Calculated properties

Sc$_2$Mg$_2$Hf in I4/mmm, No. 139; r2SCAN; unit cell volume (Z = 2) 231.6 Å³
IrCoNi$_2$Al$_4$ in I4mm, No. 107; PBEsol; unit cell volume 194.0 Å³; number of atoms in the cell 16
Ag$_2$HgSnS$_4$ in I$\bar{4}$2m, No. 121; MACE-MPA-0 (machine-learned potential); unit cell volume (Z = 2) 408.0 Å³
RbAgZrS$_3$ in Cmcm, No. 63; r2SCAN; unit cell volume (Z = 4) 581.3 Å³
BiSbTeO$_6$ in P$\bar{3}$1c, No. 163; r2SCAN; unit cell volume (18 atoms) 259.6 Å³
BaLa$_3$Zn$_2$ in P4mm, No. 99; HSE06; unit cell volume 205.0 Å³; number of formula units Z 1
SrRu$_2$Ge$_2$ in I4/mmm, No. 139; SevenNet-0 (machine-learned potential); unit cell volume 197.6 Å³; number of formula units Z 2
HfCu2 in P6/mmm; PBEsol; unit cell volume 43.48 Å³; number of atoms in the cell 3
Rh$_3$ZnGa$_2$ in P$\bar{3}$m1, No. 164; r2SCAN; unit cell volume 80.34 Å³; number of atoms in the cell 6
Na$_2$RuOsO$_6$ in P2$_1$/c, No. 14; r2SCAN; unit cell volume 214.0 Å³; number of formula units Z 2
HfGe in Pnma; HSE06; unit cell volume (Z = 4) 145.6 Å³
LiCoVF$_6$ in P321, No. 150; PBE+U; unit cell volume 304.0 Å³; number of formula units Z 3
Ag$_2$CuSbTe$_4$ in I$\bar{4}$2m, No. 121; r2SCAN+rVV10; unit cell volume (Z = 2) 491.4 Å³
Na$_2$AgPO$_4$ in I$\bar{4}$2m, No. 121; r2SCAN; unit cell volume (16 atoms) 217.6 Å³
Fe$_{10}$GaAl$_5$ in I422, No. 97; r2SCAN; unit cell volume 404.2 Å³; number of formula units Z 2; volume per atom 12.63 Å³
Zn$_2$CdGe$_3$As$_6$ in C2, No. 5; r2SCAN; unit cell volume 563.0 Å³; number of atoms in the cell 24; volume per atom 23.46 Å³
CuIn$_2$PS$_2$ in I$\bar{4}$m2, No. 119; r2SCAN; unit cell volume (12 atoms) 272.5 Å³
Ta3Ir in Pm-3n; BEEF-vdW; unit cell volume (Z = 2) 138.4 Å³
TiPdZn$_2$ in Imm2, No. 44; PBEsol; unit cell volume 113.9 Å³; number of atoms in the cell 8
In$_2$GaN$_2$As in Imm2, No. 44; PBE; unit cell volume 220.3 Å³; number of formula units Z 2
wurtzite GaN in P63mc; GFN1-xTB (tight binding); unit cell volume 51.83 Å³; number of formula units Z 2
Pt$_4$S$_3$Br$_2$ in I$\bar{4}$m2, No. 119; HSE06+D3; unit cell volume (18 atoms) 364.7 Å³; volume per atom 20.26 Å³
In$_3$Mo$_2$Te$_4$Se$_3$ in P$\bar{6}$, No. 174; r2SCAN+rVV10; unit cell volume (Z = 2) 695.5 Å³
Ca$_2$CdSbBr$_3$ in P4/mmm, No. 123; LDA; unit cell volume 204.0 Å³; number of atoms in the cell 7